DFT results

When C6H4Cl2N2Ni in Pnma is calculated with r²SCAN+rVV10, the total magnon bandwidth W$_{mag}$ is 30 meV.